First-principles data

formula; symmetry; method; electron density of states mass [m_e]; effective density of conduction states at 300 K [per cm³]; distance to the next conduction band of its spin [eV]; hole mass [m_e]; hole density of states mass [m_e]; effective density of valence states at 300 K [per cm³]
MgCr2O4; Fd-3m; r2SCAN+U; 1.4; 4.2e+19; 0.03; 3.5; 3.9; 2e+20